DFT results

Ba3CrHf2O9 (barium chromium hafnium oxide) (C2/m) by r²SCAN+U -> lattice vibrational entropy at 50 K 26 J/(mol K), lattice vibrational entropy at 100 K 94 J/(mol K), lattice vibrational entropy at 200 K 236 J/(mol K), lattice vibrational entropy at 298 K 350 J/(mol K), lattice vibrational entropy at 600 K 584 J/(mol K), lattice vibrational entropy at 1000 K 768 J/(mol K)